First-principles data

hexagonal V4GeSiN2 (P-6m2) / LDA / density of states within about 0.2 eV of the Fermi energy: 0.827 states/eV per atom
rhombohedral Hf2B2C (R-3m) / r²SCAN / shear elastic modulus: 222 GPa / elastic modulus: 513 GPa
orthorhombic PtPd2 (Cmcm), uniaxial ε_[001] = -4.5%, ε⊥ = 0 / PBEsol / density of states within about 0.2 eV of the Fermi energy: 1.753 states/eV per atom / ΔE vs. the undeformed cell: 28.52 meV per atom / uniaxial stress σ (positive in tension): -14.79 GPa
Li2CaF4 (I422) / r²SCAN+rVV10 / cell volume per atom: 10.8 Å³/atom
orthorhombic Hf2Ni3Pt3 (Pmmm) / r²SCAN / incompressibility: 224 GPa
TaCuGaAl (Pmmm) / r²SCAN / absorptive part ε2 of the interband dielectric function averaged from 800 to 2500 nm: 13
monoclinic Sc5GaN6 (C2/m), Zr on the Sc site (ZrSc) (site 2 of 3), 1 in every 15 substituted / HSE06 (remark: doubtful: it includes the strain energy of another functional's geometry) / substitution energy: 0.40 eV
tetragonal PbBi7O8Cl8 (P4mm), nonmagnetic calculation / HSE06+D3 / computed band gap: 1.29 eV
rhombohedral InGa3B3As7 (R3m) / r²SCAN / cell volume per atom: 19.5 Å³/atom
orthorhombic Nb3WSn2 (Amm2) / r²SCAN / lowest q = 0 optical phonon frequency ν_opt (minus sign if imaginary): 100.2 1/cm
rhombohedral Hf2V3Ni (R-3m), keeping the Ta2V3Ni lattice / PBEsol / lowest q = 0 optical phonon frequency ν_opt (minus sign if imaginary): 133.3 1/cm
orthorhombic In3Ga3PSb5 (Pmm2), neutral P-on-Sb antisite defect (PSb) (site 1 of 3), 24-atom supercell, elemental reference states / PBEsol / formation enthalpy: -0.23 eV
monoclinic thallium(III) bromide (C2/m) / r²SCAN+rVV10 shifted to the HSE06 gap / n (λ = 589 nm, E nearly ⊥ bc): 2.40 / refractive index n along [010] at λ = 589 nm: 2.42 / n(589 nm) at 7° from c: 2.44
tetragonal InGa2Bi2 (P4/mbm) / r²SCAN+rVV10 / formation energy from the elements: 0.16 eV per atom
ThIrIn5 (P4/mmm) / r²SCAN / principal component of the electric field gradient at the thorium site: -4.69 ×10²¹ V/m² / electric field gradient asymmetry η at the thorium nucleus: 0.00 / size of the Th NMR quadrupolar coupling CQ: 353 MHz / Th NQR frequency ν_NQR (highest line): 106 MHz
hexagonal NiNbP2 (P6_3/mmc) / LDA / formation energy from the elements: -0.85 eV per atom